{"compound": "LaNb₃O₉", "space_group": "#12", "method": "r²SCAN", "volume of the unit cell [Å³]": 735.3, "number of formula units Z": 4}
{"compound": "Ca₂TiSiSe₂O₁₂", "space_group": "#5", "method": "MACE-MPA-0 (machine-learned potential)", "volume of the unit cell [Å³]": 431.0, "number of formula units Z": 2}
{"compound": "Tl₄SrZn₃F₁₂", "space_group": "#229", "method": "r²SCAN", "volume of the unit cell (40 atoms) [Å³]": 619.6, "volume per atom [Å³]": 15.49}
{"compound": "Bi2PS", "space_group": "R-3m", "method": "PET-MAD-S 1.6 (machine-learned potential)", "remark": "doubtful: it relaxed to a cell whose proportions differ from the given one's by over 8%", "volume of the unit cell (hexagonal axes, 12 atoms) [Å³]": 302.0, "volume per atom [Å³]": 25.17}
{"compound": "zinc gallium oxide spinel", "method": "MACE-MPA-0 (machine-learned potential)", "volume of the unit cell (Z = 8) [Å³]": 605.5}
{"compound": "RbNaFe₂I₈", "space_group": "#147", "method": "r2SCAN+U+rVV10", "volume of the unit cell [Å³]": 484.7, "number of formula units Z": 1, "volume per atom [Å³]": 40.39}
{"compound": "LuS₂", "space_group": "#14", "method": "PBE", "volume of the unit cell [Å³]": 231.0, "number of atoms in the cell": 12}
{"compound": "CuAlF₆", "space_group": "#148", "method": "r2SCAN+D3(BJ)-ATM", "volume of the unit cell (hexagonal axes) [Å³]": 252.2, "number of formula units Z": 3, "volume per atom [Å³]": 10.51}
{"compound": "Zr₃Fe₂Pd", "space_group": "#123", "method": "r²SCAN", "volume of the unit cell (6 atoms) [Å³]": 103.6, "volume per atom [Å³]": 17.27}
{"compound": "ZrRhAs", "space_group": "#216", "method": "GAM", "volume of the unit cell [Å³]": 228.3, "number of atoms in the cell": 12}
{"compound": "dihafnium silicide (Hf₂Si)", "space_group": "#140", "method": "SevenNet-0 (machine-learned potential)", "volume of the unit cell (Z = 4) [Å³]": 225.3}
{"compound": "tetragonal perovskite lead titanium oxide", "method": "PBEsol", "remark": "doubtful: it relaxed to a cell whose proportions differ from the given one's by over 8%", "volume of the unit cell [Å³]": 63.52, "number of formula units Z": 1}
{"compound": "C", "space_group": "Fd-3m", "method": "PBEsol", "volume of the unit cell (8 atoms) [Å³]": 44.93}
{"compound": "CuHS", "space_group": "#29", "method": "r2SCAN+D4", "volume of the unit cell [Å³]": 179.3, "number of atoms in the cell": 12}
{"compound": "B2 LuZn", "method": "SCAN", "volume of the unit cell [Å³]": 40.45, "number of atoms in the cell": 2}
{"compound": "TiMo₂TaSi₄", "space_group": "#25", "method": "PET-OMAD-S (machine-learned potential)", "volume of the unit cell (Z = 1) [Å³]": 116.9}